Computed values

formula, symmetry, case, method, lattice thermal conductivity (kL) [W m-1 K-1], isotopically pure lattice thermal conductivity [W m-1 K-1], phonon thermal conductivity κph in grains of size 100 nm [W m-1 K-1], phononic thermal diffusivity [mm²/s], volumetric heat capacity at constant volume [MJ/(m³ K)], anharmonic phonon line width in % of frequency (heat-capacity-weighted average)
antifluorite Li2S, Fm-3m, 300 K, DFT-r2SCAN, 14, 14, 9.5, 6.2, 2.25, 1.5